Simulation summary

AlCo2Fe2GaTi2 in #115; r²SCAN; volume 12 Å³/atom
ZnMnTi2O6 in R3; r²SCAN; density 4.92 g/cm³; energy above competing phases 7 meV/atom; cohesive energy 5.85 eV/atom
B2 CoGa in Pm-3m; r²SCAN; colour CIELAB (L*) 74
L10 MnPd; r²SCAN; nearest neighbours (Mn–Pd) 2.71 Å
Nd3WO6(BO3) in P63; r²SCAN shifted to the HSE06 gap; refractive index at 589 nm (across c) 2.04; refractive index at 589 nm (along c) 2.08
ScPuSe2 in R-3m; r²SCAN; wavelength (dip in reflectance) 410 nm; reflectance (dip in reflectance) 10 %
YTaAl4 intermetallic in #216; PBEsol; lowest optical phonon at the zone centre (negative if imaginary) 108.4 cm⁻¹
CsTl2YI6 in R3; r²SCAN+rVV10; nearest neighbours (Y–I) 3.03 Å; nearest neighbours (Tl–I) 3.39 Å; nearest neighbours (Cs–I) 3.71 Å
Rb4CaBr6 (rubidium calcium bromide) in #167, (10-11) slab, outermost layer Rb, subsurface Br, from the bulk band edges; r²SCAN+rVV10; surface electron affinity 1.4 eV
PtNi3Ge2 (platinum nickel germanide) in #99; PBEsol; volume 13 Å³/atom
Sn2TaNbS4 (tin tantalum niobium sulfide) in #187; r²SCAN; states at the Fermi level per eV per atom of its element (Sn 5s) 0.099; states at the Fermi level per eV per atom of its element (Sn 5p) 0.26; states at the Fermi level per eV per atom of its element (Ta 5d) 0.49; states at the Fermi level per eV per atom of its element (Nb 4d) 0.52; states at the Fermi level per eV per atom of its element (S 3p) 0.078
Ti6TaNb2 in Ibam; r²SCAN; volume 18 Å³/atom